DFT results

We ran PBEsol on MgHf3N (space group R-3m) and found that its unit-cell volume (hexagonal axes, 15 atoms) is 258.9 Å³ and its volume per atom is 17.26 Å³.

We ran Stillinger-Weber (force field) on Cd3ZnSe4 (space group P-43m) and found that its conventional cell volume is 211.2 Å³ and its number of atoms in the cell is 8.

When AgP2 (space group P21/c) is calculated with HSE06, the volume of the unit cell is 237.5 Å³ and the number of atoms in the cell is 12.

We ran r²SCAN on NaLiHfZr3N6 (space group P3112) and found that its cell volume V is 430.9 Å³ and its number of atoms in the cell is 36.

When rock-salt SrSe (space group Fm-3m) is calculated with PBEsol, the cell volume V is 238.7 Å³ and the number of formula units Z is 4.

We ran rev-vdW-DF2 on LaNiPdAs2 (space group I-4m2, tetragonal) and found that its volume of the conventional unit cell (Z = 2) is 188.5 Å³.

We ran HSE06 on KRbAuBr3F (space group Pm, monoclinic) and found that its volume of the conventional unit cell (7 atoms) is 219.1 Å³.

We ran r²SCAN on LaSnHfAs3 (space group P2_1/m, monoclinic) (remark: doubtful: this method may have relaxed the cell to another structure than the given one) and found that its volume of the unit cell (Z = 2) is 297.0 Å³.